[r2SCAN with HSE06 band edges] MgPt3O6 (space group Cmmm), N on O's site, site 8p at 0.21 0.37 0: zero-phonon line energy E_ZPL for capture of an electron by the defect with charge 0 = 0.93 eV, reorganization energy for electron capture by the q = 0 defect = 0.54 eV, mean phonon energy ħω for electron capture at q = 0 = 42 meV, lower limit on the Huang–Rhys factor for electron capture by a center of charge 0 = 12.8, classical electron capture barrier ΔEb (initial charge 0) = 0.07 eV
[r2SCAN with HSE06 band edges] Hg1 Mg1 S4 Zn2 (space group I-42m, no. 121), vacancy on the S sublattice (VS): E_ZPL (hole capture, initial charge +1) = 1.53 eV, relaxation energy for hole capture in charge state +1 = 1.45 eV, mean energy of the phonons coupled to hole capture by a centre of charge +1 = 12 meV, lower bound on the electron–phonon coupling strength (Huang–Rhys S) for hole capture at defect charge +1 = 118.8, classical activation energy for non-radiative capture of a hole by the defect with charge +1 = 0.00 eV
[r2SCAN with HSE06 band edges] rutile GeO2 (space group P42/mnm, no. 136), Ga on the Ge site (GaGe) (remark: further charges may be stable): zero-phonon line energy E_ZPL for capture of an electron by the defect with charge 0 = 3.08 eV, reorganization energy for electron capture by the q = 0 defect = 1.02 eV, mean phonon energy ħω for electron capture at q = 0 = 64 meV, lower limit on the Huang–Rhys factor for electron capture by a center of charge 0 = 16.0, classical electron capture barrier ΔEb (initial charge 0) = 1.03 eV, emission peak energy for radiative electron capture in charge state 0 = 2.05 eV
[r2SCAN+rVV10 with HSE06 band edges] Mg2 P2 Se6 (space group R-3, no. 148), Cl on the Se site (ClSe): zero-phonon line energy E_ZPL for capture of an electron by the defect with charge 0 = 1.65 eV, reorganization energy for electron capture by the q = 0 defect = 0.69 eV, mean phonon energy ħω for electron capture at q = 0 = 29 meV, lower limit on the Huang–Rhys factor for electron capture by a center of charge 0 = 23.8, classical electron capture barrier ΔEb (initial charge 0) = 0.34 eV, emission peak energy for radiative electron capture in charge state 0 = 0.96 eV
[r2SCAN with HSE06 band edges] Li8N2Se (space group I41md), Ce on Li's site, site 4a at 0 0 0.42: zero-phonon line energy E_ZPL for capture of an electron by the defect with charge +3 = 1.57 eV, reorganization energy for electron capture by the q = +3 defect = 1.26 eV
[DD-RSH-CAM] YAl3N4 (space group Cm), Mg on Y's site: zero-phonon line energy E_ZPL for capture of an electron by the defect with charge 0 = 2.80 eV, reorganization energy for electron capture by the q = 0 defect = 0.88 eV, mean phonon energy ħω for electron capture at q = 0 = 67 meV, lower limit on the Huang–Rhys factor for electron capture by a center of charge 0 = 13.0, classical electron capture barrier ΔEb (initial charge 0) = 1.06 eV, emission peak energy for radiative electron capture in charge state 0 = 1.93 eV
[r2SCAN+rVV10 with HSE06 band edges] cubic antiperovskite K3OI, I interstitial (I_i): zero-phonon line energy E_ZPL for capture of an electron by the defect with charge 0 = 1.53 eV, reorganization energy for electron capture by the q = 0 defect = 0.54 eV, mean phonon energy ħω for electron capture at q = 0 = 26 meV, lower limit on the Huang–Rhys factor for electron capture by a center of charge 0 = 20.6, classical electron capture barrier ΔEb (initial charge 0) = 0.45 eV, emission peak energy for radiative electron capture in charge state 0 = 0.98 eV
[r2SCAN with HSE06 band edges] InVO4-V, vacancy on the vanadium sublattice (v_V) (remark: further charges may be stable): zero-phonon line energy E_ZPL for capture of an electron by the defect with charge 0 = 1.55 eV, reorganization energy for electron capture by the q = 0 defect = 0.74 eV, mean phonon energy ħω for electron capture at q = 0 = 80 meV, lower limit on the Huang–Rhys factor for electron capture by a center of charge 0 = 9.2, classical electron capture barrier ΔEb (initial charge 0) = 0.23 eV, emission peak energy for radiative electron capture in charge state 0 = 0.82 eV
[r2SCAN with HSE06 band edges] Ca4 Nb2 O9 (space group P21/c, no. 14), Sm on the Ca site (SmCa), 4e Wyckoff site, (x, y, z) = (0.29, 0.5, 0.77) (remark: further charges may be stable): E_ZPL (hole capture, initial charge 0) = 4.35 eV, relaxation energy for hole capture in charge state 0 = 0.86 eV, mean energy of the phonons coupled to hole capture by a centre of charge 0 = 80 meV, lower bound on the electron–phonon coupling strength (Huang–Rhys S) for hole capture at defect charge 0 = 10.7, classical activation energy for non-radiative capture of a hole by the defect with charge 0 = 3.57 eV, peak emission energy Eem for hole capture at charge 0 (if radiative) = 3.49 eV
[r2SCAN+rVV10 with HSE06 band edges] Ga2 Te3 (space group Cc, no. 9), F on the Te site (FTe), 4a (0.13, 0.42, 0.36): zero-phonon line energy E_ZPL for capture of an electron by the defect with charge +1 = 0.68 eV, reorganization energy for electron capture by the q = +1 defect = 0.47 eV, mean phonon energy ħω for electron capture at q = +1 = 9 meV, lower limit on the Huang–Rhys factor for electron capture by a center of charge +1 = 50.2, classical electron capture barrier ΔEb (initial charge +1) = 0.02 eV
[r2SCAN+rVV10 with HSE06 band edges] Sr2CaP2 (space group Ibam), Cr on Ca's site: E_ZPL (hole capture, initial charge -1) = 1.15 eV, relaxation energy for hole capture in charge state -1 = 0.37 eV, mean energy of the phonons coupled to hole capture by a centre of charge -1 = 25 meV, lower bound on the electron–phonon coupling strength (Huang–Rhys S) for hole capture at defect charge -1 = 14.8, classical activation energy for non-radiative capture of a hole by the defect with charge -1 = 0.42 eV, peak emission energy Eem for hole capture at charge -1 (if radiative) = 0.78 eV
[r2SCAN with HSE06 band edges] Ba2 H1 N1 (space group R-3m, no. 166), Na on the Ba site (NaBa) (remark: further charges may be stable): zero-phonon line energy E_ZPL for capture of an electron by the defect with charge 0 = 1.23 eV, reorganization energy for electron capture by the q = 0 defect = 1.31 eV
[r2SCAN with HSE06 band edges] moganite (SiO2) (space group C2/c, no. 15), F on the O site (FO), 8f site at (0.11, 0.16, 0.93) (remark: further charges may be stable): E_ZPL (hole capture, initial charge -1) = 5.18 eV, relaxation energy for hole capture in charge state -1 = 3.01 eV, mean energy of the phonons coupled to hole capture by a centre of charge -1 = 54 meV, classical activation energy for non-radiative capture of a hole by the defect with charge -1 = 0.39 eV, peak emission energy Eem for hole capture at charge -1 (if radiative) = 2.17 eV, PL FWHM (300 K, hole capture, initial charge -1) = 1.08 eV
[r2SCAN with HSE06 band edges] Ba2LaBiO6 (space group C2/m), N on O's site, site 8j at 0.04 0.26 0.31: E_ZPL (hole capture, initial charge -1) = 2.05 eV, relaxation energy for hole capture in charge state -1 = 0.89 eV, mean energy of the phonons coupled to hole capture by a centre of charge -1 = 41 meV, lower bound on the electron–phonon coupling strength (Huang–Rhys S) for hole capture at defect charge -1 = 21.8, classical activation energy for non-radiative capture of a hole by the defect with charge -1 = 0.37 eV, peak emission energy Eem for hole capture at charge -1 (if radiative) = 1.16 eV
[r2SCAN with HSE06 band edges] chalcopyrite ZnSiP2 (space group I-42d), P on Zn's site: E_ZPL (hole capture, initial charge 0) = 1.31 eV, relaxation energy for hole capture in charge state 0 = 0.46 eV, mean energy of the phonons coupled to hole capture by a centre of charge 0 = 29 meV, lower bound on the electron–phonon coupling strength (Huang–Rhys S) for hole capture at defect charge 0 = 15.9, classical activation energy for non-radiative capture of a hole by the defect with charge 0 = 0.39 eV, peak emission energy Eem for hole capture at charge 0 (if radiative) = 0.85 eV
[r2SCAN with HSE06 band edges] As1 Bi1 Ir2 Ti2 (space group Pm, no. 6), O on the As site (OAs), 1b site (0.12, 0.5, 0.88) (remark: further charges may be stable): E_ZPL (hole capture, initial charge -2) = 0.82 eV, relaxation energy for hole capture in charge state -2 = 0.31 eV, peak emission energy Eem for hole capture at charge -2 (if radiative) = 0.52 eV, PL FWHM (300 K, hole capture, initial charge -2) = 0.30 eV
[r2SCAN with HSE06 band edges] Bi3In5S12 (space group C2/m), Pr on Bi's site, site 4i at 0.32 0 0.77: E_ZPL (hole capture, initial charge +1) = 1.08 eV
[r2SCAN with HSE06 band edges] Li2(OH)I (space group Pnma), I vacancy: E_ZPL (hole capture, initial charge 0) = 3.90 eV, relaxation energy for hole capture in charge state 0 = 1.02 eV, mean energy of the phonons coupled to hole capture by a centre of charge 0 = 48 meV, classical activation energy for non-radiative capture of a hole by the defect with charge 0 = 2.04 eV, peak emission energy Eem for hole capture at charge 0 (if radiative) = 2.88 eV, PL FWHM (300 K, hole capture, initial charge 0) = 0.61 eV
[r2SCAN+rVV10 with HSE06 band edges] Ga1 La3 Se7 Zn1 (space group P63, no. 173), vacancy on the Se sublattice (VSe), crystallographic site 6c, frac. coords. [0.09, 0.57, 0.73] (remark: further charges may be stable): zero-phonon line energy E_ZPL for capture of an electron by the defect with charge +2 = 1.39 eV, reorganization energy for electron capture by the q = +2 defect = 0.84 eV, mean phonon energy ħω for electron capture at q = +2 = 6 meV, lower limit on the Huang–Rhys factor for electron capture by a center of charge +2 = 151.4, classical electron capture barrier ΔEb (initial charge +2) = 0.09 eV, emission peak energy for radiative electron capture in charge state +2 = 0.56 eV
[r2SCAN+rVV10 with HSE06 band edges] P2 Sr2 Zn1 (space group Cmc21, no. 36), Zn-on-P antisite (ZnP), 4a (0, 0.17, 0.72) (remark: further charges may be stable): zero-phonon line energy E_ZPL for capture of an electron by the defect with charge +1 = 0.91 eV, reorganization energy for electron capture by the q = +1 defect = 0.36 eV, mean phonon energy ħω for electron capture at q = +1 = 16 meV, lower limit on the Huang–Rhys factor for electron capture by a center of charge +1 = 22.2, classical electron capture barrier ΔEb (initial charge +1) = 0.22 eV, emission peak energy for radiative electron capture in charge state +1 = 0.56 eV
[r2SCAN with HSE06 band edges] β-AlF3, Be on the Al site (BeAl), 4a (0, 0, 0) (remark: further charges may be stable): zero-phonon line energy E_ZPL for capture of an electron by the defect with charge 0 = 6.45 eV, reorganization energy for electron capture by the q = 0 defect = 2.19 eV, mean phonon energy ħω for electron capture at q = 0 = 64 meV, lower limit on the Huang–Rhys factor for electron capture by a center of charge 0 = 34.4, classical electron capture barrier ΔEb (initial charge 0) = 2.07 eV, emission peak energy for radiative electron capture in charge state 0 = 4.26 eV
[r2SCAN+rVV10 with HSE06 band edges] Sr2GeSe4 (space group Ama2), Li on Sr's site, site 4b at 0.25 0.19 0.45 (remark: further charges may be stable): zero-phonon line energy E_ZPL for capture of an electron by the defect with charge 0 = 2.07 eV, reorganization energy for electron capture by the q = 0 defect = 0.54 eV, mean phonon energy ħω for electron capture at q = 0 = 19 meV, lower limit on the Huang–Rhys factor for electron capture by a center of charge 0 = 28.2, classical electron capture barrier ΔEb (initial charge 0) = 1.09 eV, emission peak energy for radiative electron capture in charge state 0 = 1.53 eV
[r2SCAN with HSE06 band edges] Cu2 Se3 Si1 (space group Cc, no. 9), Si interstitial (Si_i) (remark: further charges may be stable): zero-phonon line energy E_ZPL for capture of an electron by the defect with charge +2 = 0.83 eV, reorganization energy for electron capture by the q = +2 defect = 0.27 eV, mean phonon energy ħω for electron capture at q = +2 = 24 meV, lower limit on the Huang–Rhys factor for electron capture by a center of charge +2 = 11.3, classical electron capture barrier ΔEb (initial charge +2) = 0.30 eV, emission peak energy for radiative electron capture in charge state +2 = 0.56 eV
[r2SCAN+rVV10 with HSE06 band edges] antifluorite K2PtCl6 (space group Fm-3m, no. 225), vacancy on the Cl sublattice (VCl): zero-phonon line energy E_ZPL for capture of an electron by the defect with charge +1 = 1.91 eV, reorganization energy for electron capture by the q = +1 defect = 0.74 eV, mean phonon energy ħω for electron capture at q = +1 = 34 meV, lower limit on the Huang–Rhys factor for electron capture by a center of charge +1 = 22.0, classical electron capture barrier ΔEb (initial charge +1) = 0.46 eV, emission peak energy for radiative electron capture in charge state +1 = 1.17 eV